Computed values

At the r2SCAN+rVV10 level, amorphous Si30N20O10H40 (at.%, ρ = 2.102 g/cm³) (remark: a learned potential made the glass; this method failed its lab check; its conductivities tend to be low) shows an AF thermal conductivity at room temperature of 0.603 W/m-K and an α(300 K) of 0.328 mm²/s.

At the r2SCAN+rVV10 level, amorphous Hf0.75Si0.25O0.8N0.8 (remark: a learned potential made the glass; this method failed its lab check; its conductivities tend to be low) shows an AF thermal conductivity at room temperature of 0.722 W/m-K and an α(300 K) of 0.308 mm²/s.

At the r2SCAN+rVV10 level, amorphous Ge25Si11Se64 (remark: a learned potential made the glass; this method failed its lab check; its conductivities tend to be low) shows an AF thermal conductivity at room temperature of 0.154 W/m-K and an α(300 K) of 0.123 mm²/s.

According to r2SCAN+rVV10, amorphous (Al2O3)0.496(P2O5)0.212(SiO2)0.23(La2O3)0.062 (remark: a learned potential made the glass; this method failed its lab check; its conductivities tend to be low) has an AF thermal conductivity at room temperature of 0.916 W/m-K and an α(300 K) of 0.440 mm²/s.

At the r2SCAN+rVV10 level, amorphous Hf0.8Al0.2O0.76N0.76 (remark: a learned potential made the glass; this method failed its lab check; its conductivities tend to be low) shows an AF thermal conductivity at room temperature of 0.784 W/m-K and an α(300 K) of 0.322 mm²/s.

According to r2SCAN+rVV10, amorphous (SiO2)0.953(B2O3)0.047 (remark: a learned potential made the glass; the cells have voids; this method failed its lab check; its conductivities tend to be low) has an AF thermal conductivity at room temperature of 0.920 W/m-K and an α(300 K) of 0.569 mm²/s.

According to r2SCAN+rVV10, amorphous (ZnO)0.837(Al2O3)0.163 (remark: a learned potential made the glass; this method failed its lab check; its conductivities tend to be low) has an AF thermal conductivity at room temperature of 0.747 W/m-K and an α(300 K) of 0.288 mm²/s.

At the r2SCAN+rVV10 level, amorphous (Al2O3)0.333(SiO2)0.52(MgO)0.147 (remark: a learned potential made the glass; this method failed its lab check; its conductivities tend to be low) shows an AF thermal conductivity at room temperature of 1.16 W/m-K and an α(300 K) of 0.533 mm²/s.

At the r2SCAN+rVV10 level, amorphous (Ga2O3)0.409(In2O3)0.409(ZnO)0.182 (remark: a learned potential made the glass; this method failed its lab check; its conductivities tend to be low) shows an AF thermal conductivity at room temperature of 0.828 W/m-K and an α(300 K) of 0.319 mm²/s.

According to r2SCAN+rVV10, amorphous (ZrO2)0.414(La2O3)0.149(SiO2)0.299(TiO2)0.138 (remark: a learned potential made the glass; this method failed its lab check; its conductivities tend to be low) has an AF thermal conductivity at room temperature of 0.775 W/m-K and an α(300 K) of 0.347 mm²/s.

According to r2SCAN+rVV10, amorphous Si55C35H10 (at.%, ρ = 2.130 g/cm³) (remark: a learned potential made the glass; this method failed its lab check; its conductivities tend to be low) has an AF thermal conductivity at room temperature of 0.705 W/m-K and an α(300 K) of 0.425 mm²/s.

At the r2SCAN+rVV10 level, amorphous Sn64Ga27Mg9 oxide (remark: a learned potential made the glass; this method failed its lab check; its conductivities tend to be low) shows an AF thermal conductivity at room temperature of 0.825 W/m-K and an α(300 K) of 0.330 mm²/s.

According to r2SCAN+rVV10, amorphous Si13Se87 (remark: a learned potential made the glass; this method failed its lab check; its conductivities tend to be low) has an AF thermal conductivity at room temperature of 0.125 W/m-K and an α(300 K) of 0.100 mm²/s.

According to r2SCAN+rVV10, amorphous (HfO2)0.667(Sc2O3)0.333 (remark: a learned potential made the glass; this method failed its lab check; its conductivities tend to be low) has an AF thermal conductivity at room temperature of 0.917 W/m-K and an α(300 K) of 0.356 mm²/s.

At the r2SCAN+rVV10 level, amorphous (In2O3)0.528(SnO2)0.283(ZnO)0.142(Al2O3)0.047 (remark: a learned potential made the glass; this method failed its lab check; its conductivities tend to be low) shows an AF thermal conductivity at room temperature of 0.808 W/m-K and an α(300 K) of 0.319 mm²/s.

According to r2SCAN+rVV10, amorphous Sn51Ge29W20 oxide (remark: a learned potential made the glass; this method failed its lab check; its conductivities tend to be low) has an AF thermal conductivity at room temperature of 0.589 W/m-K and an α(300 K) of 0.269 mm²/s.